Calculated properties

Compound, Symmetry, System, Theory, Remark, Result
Pt12AgSn3, P4/mmm, -, r2SCAN, -, density of states at the Fermi energy 0.66 per eV per atom
Ca3BiAs, Pmmn, -, r²SCAN+rVV10 shifted to the HSE06 gap, -, calculated absorption onset relative to the band gap 0.43 eV; direct absorption onset at α = 10 μm⁻¹ 1.99 eV; 589 nm absorption coefficient due to k-conserving transitions 16 per μm; maximum theoretical PV efficiency for a 0.5-micrometer-thick absorber (direct absorption only) 20.5 %
GaSe/WTeS van der Waals heterostructure, -, -, r²SCAN+rVV10 with HSE06 band edges, this method failed a lab check: barrier for holes, VBO (bottom layer − the top layer) 0.312 eV
FeGa4In, I4/mcm, -, r2SCAN, -, enthalpy of formation 0.07 eV per atom
PdPt2Bi2, R-3m, -, r2SCAN, -, shear modulus G 28.2 GPa; E 78.5 GPa; negative ratio of transverse to axial strain 0.39; crystallographic density Dx 14.2 g/cm³; incompressibility K 120 GPa; AU 1.5
Sc4SiTeSe2, P2/m, -, r2SCAN, -, average Bader charge of Sc 1.59 e; average Bader charge of Si -2.02 e; average Bader charge of Te -1.36 e; average Bader charge of Se -1.49 e
FeRhSi, P4/nmm, -, r2SCAN, "metallic, and in good metals electrons carry most of the heat", B/G ratio 2.88; longitudinal wave velocity 6.17 km/s; sound velocity vT (shear mode) 3.01 km/s; mean sound velocity vm 3.38 km/s; Debye temperature 431 K; minimum lattice contribution to the thermal conductivity 1.2 W m-1 K-1
K3Na2SnP3, Cmce, -, r²SCAN+rVV10, -, mean atomic volume 27.2 A^3/atom
Hf3OsCu2(20-21) surface, P-3m1, -, r2SCAN, -, vacuum work function 3.30 eV
Sr2InSnN, P21/m, -, r²SCAN+rVV10, -, interband transition threshold 1.03 eV; solar absorptance at zero transmittance 59 %; visible light transmittance of a 10 nm film 30 %; energy width ΔE of the hyperbolic window 0.00 eV; average imaginary part of the interband relative permittivity (800–2500 nm) 4.9
c-Zr3N4, I-43d, +0.5% equibiaxial strain in (110), PBEsol, -, wavenumber of the lowest-lying optical phonon at the Brillouin zone centre (negative if imaginary) 136.3 1/cm
ZnO, R3m, -, r²SCAN+SOC, -, spin-orbit-induced spin splitting in the valence band 0.00 meV; conduction-band spin splitting Δc 0.00 meV
NaBa4F10, C2/m, -, r2SCAN, -, EFG tensor eigenvalue Vzz for Na 1.75 ×10²¹ V/m²; asymmetry parameter of the electric field gradient at Na 0.91; Na NQCC (absolute value) 4.40 MHz; Na NQR frequency ν_NQR (highest line) 2.48 MHz
PbZrO3/BaZr0.25Hf0.75O3 on PbSnO3(001), -, -, a dielectric-dependent hybrid+SOC, this method failed a lab check: barrier for electrons, CBO (second layer − the first layer) 0.924 eV
Pnnm PtGe2(101) on F-43m AlSb(110), -, -, r²SCAN+rVV10, -, shortest nearest-neighbor distance across the interface 2.43 angstrom
Na2LiGdI6, C2, -, r²SCAN+rVV10, -, hole effective mass at 8° from the normal to the bc plane 1.4 m_0; hole eff. mass (b direction) 1.7 m_0; m* of holes at 8° from the c-axis 2.3 m_0
Rb4CdU3O12, Im-3m, -, r2SCAN, -, average atomic basin volume of rubidium from Bader analysis 22.4 Å^3; average atomic basin volume of cadmium from Bader analysis 15.3 Å^3; average atomic basin volume of uranium from Bader analysis 14.1 Å^3; average atomic basin volume of oxygen from Bader analysis 14.6 Å^3
MgAl2SnO6, P-3m1, -, r²SCAN+D3(BJ), -, wavenumber of the lowest-lying optical phonon at the Brillouin zone centre (negative if imaginary) 59.25 1/cm; orientation-averaged phonon thermal conductivity at 300 K 28.72 W m-1 K-1; in-plane (⊥ c) lattice thermal conductivity at 300 K 41.65 W m-1 K-1; orientation-averaged phonon thermal conductivity at 300 K for isotopically pure material 29.69 W m-1 K-1
ZrNb3C2N2, P3m1, -, SevenNet-0 (machine-learned potential), -, wavenumber of the lowest-lying optical phonon at the Brillouin zone centre (negative if imaginary) 77.99 1/cm
Cs2NiPuO6, C2/m, -, r²SCAN+U, -, magnitude of the Ni spin magnetic moment with spin-orbit coupling 1.03 μ_B; magnitude of the Pu spin magnetic moment with spin-orbit coupling 1.14 μ_B; net μ_spin (SOC) 1.98 μB per formula unit
BaGeN2, Cmce, T = 600 K, r2SCAN, -, "median group speed of heat-carrying modes in the direction of best heat conduction 2.3 km/s; median phonon lifetime (heat-carrying modes, κ_max direction) 1.5 ps"
a-Co0.69Zr0.13B0.18, -, -, r2SCAN, a learned potential made the glass, harmonic phonon specific heat at 100 K 0.222 kJ/(kg K); harmonic phonon specific heat at 150 K 0.304 kJ/(kg K); harmonic phonon specific heat at 200 K 0.351 kJ/(kg K); harmonic phonon specific heat at 250 K 0.381 kJ/(kg K); harmonic phonon specific heat at 300 K 0.400 kJ/(kg K); harmonic phonon specific heat at 400 K 0.423 kJ/(kg K)
Ga2Al, P4/mmm, -, r2SCAN, -, σ_abs/V for a small spherical nanoparticle in water at λ = 400–700 nm 6.9 μm²/μm³; σ_abs/V for a small spherical nanoparticle in water at λ = 700–1350 nm 1.2 μm²/μm³
AlAs (100) [F-43m] deposited on MgF2 (100) [P42/mnm], -, -, r²SCAN+rVV10, -, work of separation per unit area 1.07 J/m2; shortest nearest-neighbor distance across the interface 1.73 angstrom; dipole potential step across the interface 1.22 eV